Within PBEsol, Zr2InS4 (P2/m, monoclinic) is found to have a lowest zone-center optical phonon frequency (negative if imaginary) of 30.46 cm^-1, an e-ph coupling constant of 0.516 and an average distance an electron travels between collisions at 300 K of 3.481 nm. YNiHgGe2 (I-4m2, tetragonal) was studied in PBEsol, where its lowest zone-center optical phonon frequency (negative if imaginary) equals 26.39 cm^-1.